DFT results

Calculations on rhombohedral HfNiSi4 [R-3m] with DFT (r2SCAN) (remark: doubtful) yield a bare in-plane plasma frequency ω_p,ab of 3.123 eV, a resistivity–mean free path product in the basal plane of 25.54 10⁻¹⁶ Ω m² and a ρ × λ parallel to the c axis of 16.15 10⁻¹⁶ Ω m².